DFT results

Task: estimate the PBEsol+DMFT at 600 K with a fixed double counting result for Pd4Ni3Mg in P4/mmm (double counting: fixed, bands: pbesol, kelvin: 600).
Answer: magnetic-ion PDOS normalized to the total DOS at the poorer DMFT gap edge (0 when the gap is absent or determined by a wide band) 0.00 %

Q: What does r²SCAN+DMFT at 600 K with a fixed double counting give for Mo8Ni3N12 in P312?
A: The magnetic-ion PDOS normalized to the total DOS at the poorer DMFT gap edge (0 when the gap is absent or determined by a wide band) is 0.00 %.

Task: estimate the r²SCAN+DMFT at 600 K result for VAl2Si2O8 in P-3 (double counting: following, bands: r2scan, kelvin: 600).
Answer: magnetic-ion PDOS normalized to the total DOS at the poorer DMFT gap edge (0 when the gap is absent or determined by a wide band) 1 %

Q: What does r²SCAN+DMFT at 600 K with a fixed double counting give for Nb6NaSe8 in I-42m (double counting: fixed, bands: r2scan, kelvin: 600)?
A: The magnetic-ion PDOS normalized to the total DOS at the poorer DMFT gap edge (0 when the gap is absent or determined by a wide band) is 0.00 %.

Q: What does PBEsol+DMFT at 600 K give for Nb4RuBa3LiO15 in Pmc2_1?
A: The magnetic-ion PDOS normalized to the total DOS at the poorer DMFT gap edge (0 when the gap is absent or determined by a wide band) is 0.00 %.

Q: What does PBEsol+DMFT at 600 K with J = 0 eV and a fixed double counting give for Ni7Sr3N4 in Immm (j: 0.0, double counting: fixed, bands: pbesol, kelvin: 600)?
A: The magnetic-ion PDOS normalized to the total DOS at the poorer DMFT gap edge (0 when the gap is absent or determined by a wide band) is 0.00 %.